Simulation summary

[vdW-DF2] Sr2ZnGeN in P21/m, monoclinic: cell volume V = 252.2 Å³, number of formula units Z = 2
[vdW-DF-cx] antifluorite dimagnesium germanide in Fm-3m, cubic: cell volume V = 265.8 Å³, number of formula units Z = 4, volume per atom = 22.15 Å³
[MACE-MPA-0 (machine-learned potential)] NbWAl in Imma, orthorhombic: cell volume V = 200.5 Å³, number of formula units Z = 4, volume per atom = 16.71 Å³
[DFT-r2SCAN] LiGdReH6 in R3m, rhombohedral: cell volume V (hexagonal axes) = 261.6 Å³, number of atoms in the cell = 27